Computed values

Compound & Symmetry & Functional & Principal refractive index at 589 nm (axis inclined 16° to c) & Refractive index along the b axis at 589 nm & Principal refractive index at 589 nm (19° from a) \\
\hline
NbAc2NaO6 & P21/c & r²SCAN shifted to the HSE06 gap & 2.05 & 2.07 & 2.08 \\